compound & space group & case & functional & remark & formation energy E_f [eV] \\
\hline
GeSi₁₅ & #25 & neutral Si self-interstitial (Siᵢ), 32-atom supercell, Si-rich conditions & DFT (r2SCAN) & doubtful & 4.24 \\
BeInAlSe₄ & #82 & neutral Al antisite on the In site (Al_In), 56-atom simulation cell, with respect to the elemental phases & r2SCAN+SOC & doubtful: it includes the strain energy of another functional's geometry & -0.71 \\
Cs₂TeCl₄I₂ & #87 & neutral Cl antisite on the I site (Cl_I), 36-atom simulation cell, with respect to the elemental phases & r2SCAN+rVV10 & - & -0.53 \\
Sr₂CoO₂Cl₂ & #139 & neutral H interstitial (Hᵢ), 35-atom simulation cell, with respect to the elemental phases & hybrid DFT (HSE06) & doubtful: it includes the strain energy of another functional's geometry & 2.00 \\
YbCdGe & P31m & neutral Cd-on-Ge antisite (next to 6 Cd and 3 Yb), 27-atom cell, from the pure elements & DFT (r2SCAN) & doubtful: it includes the strain energy of another functional's geometry & 0.76 \\
Mg₂STe & #122 & neutral missing Mg atom (v_Mg), 32-atom simulation cell, with respect to the elemental phases & PET-MAD-S 1.6+D3(BJ) (machine-learned potential) & - & 4.27 \\
Ca₂RuO₄ & #14 & neutral missing Ca atom (v_Ca), in the calcium-rich limit & DFT (r2SCAN) & - & 5.79 \\
Cu₂CdSnTeS₃ & #8 & neutral missing Cu atom (v_Cu), in the copper-rich limit & DFT (r2SCAN) & - & 0.39 \\
HfWMo₂Si₈ & #65 & neutral C interstitial (Cᵢ), 24-atom simulation cell, with respect to the elemental phases & DFT (PBEsol) & - & 2.77 \\
TiMo₂Ge₆ & #21 & neutral missing Ge atom (v_Ge) (next to 5 Ge, 2 Mo and 3 Ti), 36-atom simulation cell, with respect to the elemental phases & optB88-vdW & doubtful: it includes the strain energy of another functional's geometry & 0.50 \\
In₃Ga₄AlSb₈ & #8 & neutral Al antisite on the In site (Al_In) (site 2 of 3), 48-atom simulation cell, with respect to the elemental phases & DFT (r2SCAN) & - & -0.16 \\
Ti5Nb2Au & I4/mmm & neutral Ti vacancy (next to 8 Ti), 32-atom cell, from the pure elements & hybrid DFT (HSE06) & doubtful: it includes the strain energy of another functional's geometry & 1.42 \\
Zr₃Nb₄N₇ & #8 & neutral missing Zr atom (v_Zr) (site 3 of 3), 42-atom simulation cell, with respect to the elemental phases & PET-OMAD-S (machine-learned potential) & - & 1.98 \\
Au₃Ag₃In₂ & #156 & neutral Ag antisite on the In site (Ag_In) (next to 3 Ag and 6 In), 32-atom simulation cell, with respect to the elemental phases & r2SCAN+SOC & doubtful: it includes the strain energy of another functional's geometry & -0.47 \\
NbRuAs & #62 & neutral missing Nb atom (v_Nb), in the niobium-rich limit & DFT (r2SCAN) & - & 1.91 \\
LaThPt₄Si₄ & #12 & neutral missing Si atom (v_Si) (site 2 of 2), 30-atom simulation cell, with respect to the elemental phases & DFT (r2SCAN) & - & 2.12 \\